DFT results

With DFT (r2SCAN), we obtain for beta-molybdenum diboride (space group #166) a root-mean-square Fermi velocity of 0.67 ×10⁶ m/s, an Allen–Dynes logarithmically averaged phonon energy of 37 meV, a ħω̄_2 of 48 meV, an Eliashberg function moment 2∫ω α²F(ω) dω of 910 meV², a phonon energy ħω where cumulative λ(ω) reaches λ/2 of 29 meV and a ħω_max of 120 meV.